Computed values

When Ba2AuZn4Ge3 (P-4m2) is calculated with r2SCAN, the average QTAIM atomic volume of Ba is 25.5 Å3, the average QTAIM atomic volume of Au is 25.5 Å3, the average QTAIM atomic volume of Zn is 16.7 Å3 and the average QTAIM atomic volume of Ge is 25.0 Å3.
We ran r2SCAN+U+rVV10 on As1 Ni2 O6 Sb1 (P-1, triclinic) and found that its maximum local magnetic moment is 1.68 μB, its magnetisation μ0M is 0.00 T and its magnetic energy difference ΔE = E_other − EFM (lowest-energy other order) is -29 meV per magnetic atom.
When mobile electrons in In2 O5 Ti1 (Pnma, orthorhombic) is calculated with HSE06 + spin-orbit coupling, the Seebeck coefficient (1e+18 cm⁻³ doping, 300 K) is -347 uV/K, the Seebeck coefficient (1e+19 cm⁻³ doping, 300 K) is -162 uV/K and the Seebeck coefficient (1e+20 cm⁻³ doping, 300 K) is -48 uV/K.
We ran r2SCAN on Cu1 In1 S1 Se1 (Cc, monoclinic) and found that its effective mass of electrons is 0.08 m₀.
We ran r2SCAN on In4 Mg4 Sr3 (Immm, orthorhombic) and found that its real part of the dielectric function at 633 nm is 1.4 and its imaginary relative permittivity (2nk) at 633 nm is 29.
We ran r2SCAN on TiVMo (P3m1) and found that its bulk modulus B is 170 GPa.
When Al2 Au2 La1 Zn1 (P-3m1, trigonal) (on the lattice of LaAu2ZnGa2) is calculated with r2SCAN, the near-Fermi-level density of states (DOS, window half-width ≈ 0.2 eV) is 0.475 states/eV per atom, the isotropically averaged Drude plasma energy is 5.093 eV, the in-plane Drude plasma frequency is 5.685 eV, the free-carrier plasma energy in the c direction is 3.632 eV, the mean ρ0 × λ over crystal directions is 12.82 10⁻¹⁶ Ω m² and the basal-plane resistivity scaling figure of merit (ρ0λ) is 10.82 10⁻¹⁶ Ω m².
We ran r2SCAN+rVV10 on Au2 Ba1 Se4 V1 (I222, orthorhombic) (remark: may be too low, without LO-TO splitting) and found that its ω_max is 340 cm^-1.
We ran r2SCAN+D3(BJ) on Bi1 O1 P1 S2 (P4/nmm, tetragonal) and found that its lattice constant a is 3.725 Å, its c is 12.99 Å, its calculated density is 5.897 g cm⁻³, its avg. NN distance rNN is 2.271 Å, its shortest center-to-vertex distance in the S coordination polyhedron is 2.064 Å and its maximum first-shell S–neighbour separation r_max is 2.645 Å.
We ran SevenNet-0 (machine-learned potential) on La1 O9 Sc1 Y4 (Cm, monoclinic) (remark: without LO-TO splitting) and found that its highest phonon wavenumber at q = 0 (without LO–TO splitting) is 609 cm^-1.
When Ni(111) on TiSi2(010) (C49 structure) is calculated with r2SCAN+rVV10 (remark: this method failed its lab check), the work of interfacial separation per unit area is 4.07 J/m², the Wad (capped at 2γ_metal) is 4.07 J/m² and the contact angle is 50 °.
When Co1 Cu1 O8 P2 (P2_1/m, monoclinic) is calculated with r2SCAN+U, the energy separation to the next valence band of the same spin is 0.01 eV.
We ran r2SCAN on Ge1 Ir2 O6 (P4_2/mnm, tetragonal) and found that its calculated density is 9.96 g cm⁻³, its formation energy ΔEcp relative to the most competing phases is 53 meV atom⁻¹ and its cohesive energy is 5.09 eV per atom.
When Ge1 Si7 (I-42m, tetragonal) is calculated with CHGNet 0.3.0 (machine-learned potential) (remark: without LO-TO splitting), the highest phonon wavenumber at q = 0 (without LO–TO splitting) is 410 cm^-1.
We ran r2SCAN+U on Mg1 O16 Ti8 (P1, triclinic) and found that its principal component of the electric field gradient at the magnesium site is -2.88 ×10²¹ V/m², its asymmetry parameter η of the Mg EFG tensor is 0.68, its magnitude of the Mg quadrupole coupling constant is 13.8 MHz and its highest Mg NQR frequency is 3.86 MHz.
When As1 Co1 S1 (Pmn2_1, orthorhombic) is calculated with r2SCAN + spin-orbit coupling (remark: The undoped crystal's own electrons and holes change the coefficient by 10 μV/K or more up to 10¹⁹ per cm³ at 300 K, up to 10²⁰ at 600 K and up to 10²⁰ at 900 K, and the second set's often at heavier doping and lower temperature too. Those values hang on the gap, and on giving electrons and holes the same relaxation time. r2SCAN usually makes a gap too narrow. HSE06 gives these bands a gap of 0.78 eV), the a-axis electrical conductivity per relaxation time σ/τ of the undoped material at 300 K is 0.56 ×10¹⁸ per Ω m s, the a-axis electrical conductivity per relaxation time σ/τ of the undoped material at 600 K is 3.2 ×10¹⁸ per Ω m s, the a-axis electrical conductivity per relaxation time σ/τ of the undoped material at 900 K is 7.4 ×10¹⁸ per Ω m s, the relaxation-time-normalized electrical conductivity of the undoped crystal parallel to the b axis at 300 K is 0.46 ×10¹⁸ per Ω m s, the relaxation-time-normalized electrical conductivity of the undoped crystal parallel to the b axis at 600 K is 2.4 ×10¹⁸ per Ω m s and the relaxation-time-normalized electrical conductivity of the undoped crystal parallel to the b axis at 900 K is 5.2 ×10¹⁸ per Ω m s.
When Sr8Pd5Au (I-4) is calculated with r2SCAN, the elastic constant C11 is 66.8 GPa, the elastic constant C12 is 17.8 GPa, the elastic constant C13 is 18.1 GPa, the elastic constant C33 is 67.8 GPa, the elastic constant C44 is 9.8 GPa and the elastic constant C66 is 8.9 GPa.
We ran HSE06 on Pb substituting for Nb (Pb(Nb)) in melt-quenched amorphous Nb2O5 (mean over sites) (remark: this method missed its lab check; a learned potential made the glass) and found that its vertical trap level above the valence band edge for q = 0 → -1 is 2.59 eV, its energy separation from the vertical 0 → -1 level up to the conduction band edge is 1.76 eV, its vertical trap level above the valence band edge for q = -1 → -2 is 4.21 eV, its energy separation from the vertical -1 → -2 level up to the conduction band edge is 0.12 eV, its vertical trap level above the valence band edge for q = -2 → -1 is 1.61 eV and its energy separation from the vertical -2 → -1 level up to the conduction band edge is 2.74 eV.
When Mg2InVN4 (Pmn21) is calculated with r2SCAN, the peak electromechanical coupling k² of the shear thickness mode is 6.1 %, the max. e31,f (clamped film) is 1.06 C m⁻² and the (e31,f²/ε)_max is 9.2 GPa.
When C16H6CuN8 (P-1, triclinic) is calculated with r2SCAN+rVV10, the H 1s electron count per atom (filled states) is 0.6 and the DOS-weighted average of E − EF over occupied H 1s states is -6.23 eV.
When Ca2Pt3Si (R-3m) is calculated with r2SCAN, the phonon energy at which the cumulative resistivity at 77 K reaches 50% of its total is 10 meV.
When Pm-3m MgAg(110) on P21/m V2O5(001) is calculated with r2SCAN+rVV10, the minimum distance across the interface d_min is 1.93 Å and the potential step due to the interface dipole is -3.04 eV.
We ran PBEsol on infinite-layer SrCuO2 and found that its lowest optical phonon frequency at Γ (imaginary shown as negative) is 147.5 cm^-1.
We ran r2SCAN on La4 N1 Zn2 (C2/m, monoclinic) and found that its La-5d N(EF) per eV per La atom is 0.93, its La-4f N(EF) per eV per La atom is 0.084, its Zn-3d N(EF) per eV per Zn atom is 0.010 and its N-2p N(EF) per eV per N atom is 0.090.